Simulation summary

r2SCAN+D3(BJ) gives Zr3MoW2Si3 (space group Amm2) a unit cell volume of 297.7 Å³ and a number of formula units Z of 2. TPSS gives beta-PtTi a unit cell volume of 31.54 Å³, a number of atoms in the cell of 2 and a volume per atom of 15.77 Å³. GGA-PBEsol gives ZrInN2 (space group Imma) a unit cell volume of 396.1 Å³ and a number of atoms in the cell of 32. r²SCAN predicts that BiSrBaSbO6 (space group Cm) has a unit cell volume of 305.1 Å³ and a number of atoms in the cell of 20. MACE-MPA-0+D3(BJ) (machine-learned potential) predicts that Bi2SrO4 (space group C2/m) has a unit cell volume (28 atoms) of 513.1 Å³. HSE predicts that Au2YMg2 (space group I4/mmm) has a unit cell volume (10 atoms) of 214.9 Å³ and a volume per atom of 21.49 Å³. r²SCAN predicts that Zn2GeO3 (space group P21/c) has a unit cell volume (24 atoms) of 327.1 Å³. r²SCAN predicts that InCuAg2 (space group P3m1) has a unit cell volume (Z = 1) of 70.04 Å³.